Simulation summary

formula, symmetry, system, method, remark, result
Bi3Sr4F17, P1, -, hybrid DFT (HSE06), -, calculated VBM–CBM gap 6.4 eV
BaMnCm2S5, I4/mcm, -, DFT (r2SCAN), -, abs(CQ) for Mn 28.8 MHz; position of the highest-frequency peak in the manganese NQR spectrum 8.63 MHz
HgCuAgGeS4, I-4, -, DFT (r2SCAN), -, E_form -0.3 eV/atom
pyroxene CoCaGe2O6, -, -, r²SCAN+U and HSE06, -, electronic contribution to the dielectric constant 3.37; ionic dielectric constant 5.83; refractive index 1.84; birefringence 0.040; electronic zero-frequency reflectivity R(0) 0.087; electronic polarizability 12.6 Å³ per formula unit
elpasolite EuLiCs2Cl6, -, -, r²SCAN+rVV10, -, Cs 5p orbital occupancy per atom 6.0; centroid of the occupied Cs 5p PDOS (E_VBM = 0) -5.93 eV; Eu 5d orbital occupancy per atom 1.8; Eu 4f orbital occupancy per atom 6.3; centroid of the occupied Eu 4f PDOS (E_VBM = 0) -1.00 eV; Cl 3p orbital occupancy per atom 5.6
InPt2MgBa, I-4m2, -, DFT (r2SCAN), -, In 5p orbital occupancy per atom 2.4; EF-referenced center of mass of the occupied In 5p partial DOS -3.24 eV
barium monoferrite (Fe2BaS4), I4/m, -, DFT-PBEsol, -, magnetization M 0.0 Bohr magnetons per atom
alpha-quartz SiO2, P3221, interstitial H, r²SCAN with HSE06 band edges, -, "zero-phonon energy for hole capture at a centre of charge -1 4.77 eV; relaxation energy E_rel (hole capture, initial charge -1) 2.39 eV; mean energy of the phonons coupled to hole capture by a centre of charge -1 80 meV; lower limit of the Huang-Rhys parameter for hole capture at q = -1 29.8; classical NMP hole-capture barrier (initial charge state -1) 0.60 eV; free-to-bound emission peak (radiative hole capture, initial q = -1) 2.38 eV"
ScLaP2, R-3m, -, DFT (r2SCAN), -, cell volume per atom 23 Å³ per atom
SnCrAgS3, Cmcm, -, DFT (r2SCAN), -, energy above the hull (EAH) 54 meV atom⁻¹; cohesive energy per atom 3.68 eV/atom; ρ 4.91 g/cm³; spin-orbit-corrected formation energy per atom -0.601 eV/atom
TiCu5, Cmmm, -, r²SCAN+rVV10, -, calculated VBM–CBM gap 0.0 eV
SrCo3C4O12, R3, for T = 600 K, r²SCAN+U, -, volumetric heat capacity at constant volume 3.22 MJ/(m³ K)
SnHf2, I4/mcm, -, PET-MAD-S 1.6 (machine-learned potential), -, cell volume per atom 22 Å³ per atom
2H beta-copper(I) thiocyanate, -, O incorporated on the N sublattice, r²SCAN with HSE06 band edges, -, trap level Et − Ev (0/-) 1.55 eV; trap depth Ec − Et (0/-) 1.65 eV
"amorphous O-Hf-Si-N (18.2 at.% Hf, 18.2 at.% Si and 18.2 at.% N, balance O)", -, "Os incorporated on the Hf site, site-averaged, EF at VBM, referenced to hcp Os and hcp Hf", DFT (r2SCAN), the same calculation in HSE06 failed its lab check in oxides; a learned potential made the glass, E_form for charge state +2 6.34 eV; E_form for charge state +1 7.04 eV; E_form for charge state 0 8.43 eV; E_form for charge state -1 10.28 eV; E_form for charge state -2 12.69 eV
Cu2Na2Si4O11, P-1, for T = 300 K, DFT (r2SCAN), -, lattice contribution to the thermal conductivity 2.9 W/mK; phonon thermal conductivity of the isotopically pure crystal 2.9 W/mK; lattice thermal conductivity of a polycrystal with 100 nm grains 2.4 W/mK; lattice thermal diffusivity (D_lat) 1.4 mm²/s; volumetric heat capacity at constant volume 2.03 MJ/(m³ K); Cv-weighted anharmonic phonon linewidth as % of frequency 3.3
U3ScRb4S8, R-3m, -, r²SCAN+rVV10, -, calculated SOC-corrected band gap 0.00 eV
Sn4GaSb5, R3m, -, r²SCAN+rVV10, -, energy above the hull (EAH) 125 meV atom⁻¹; cohesive energy per atom 3.02 eV/atom; ρ 5.10 g/cm³; spin-orbit-corrected formation energy per atom 0.075 eV/atom
RbCrOsO6, P312, -, r²SCAN shifted to the HSE06 gap, -, calculated onset–gap separation (E_onset − E_gap) 0.05 eV; lowest photon energy with direct absorption coefficient α_dir ≥ 10 μm⁻¹ 1.61 eV; ideal solar cell efficiency for a 0.5 μm thick absorber with direct absorption only 31.0 %
AlCuTeS, Cc, N incorporated on the Te sublattice, r²SCAN with HSE06 band edges, -, trap level Et − Ev (0/-) 0.07 eV; trap depth Ec − Et (0/-) 2.41 eV
WCrZn2O6, P2_1/c, -, r²SCAN+U, -, electric field gradient Vzz at Zn -5.02 ×10²¹ V/m²; Zn-site field-gradient asymmetry parameter 0.45; abs(CQ) for Zn 14.8 MHz; position of the highest-frequency peak in the zinc NQR spectrum 4.28 MHz; electric field gradient Vzz at Cr 2.73 ×10²¹ V/m²; Cr-site field-gradient asymmetry parameter 0.68
P63/mmc WS2(0001) on 6H SiC(0001)B, -, -, r²SCAN+rVV10, -, work of separation per unit area 0.642 J/m²; minimum distance across the interface d_min 2.30 Å; interface dipole potential -0.342 eV
TlGe3Br7, C2/m, -, r²SCAN+rVV10, -, electric field gradient Vzz at Tl -8.22 ×10²¹ V/m²; Tl-site field-gradient asymmetry parameter 0.36
GaN(10-10) covered by MoSi2, -, -, r²SCAN with HSE06 band edges, this method failed its lab check, φBn 0.68 eV; φBp 2.47 eV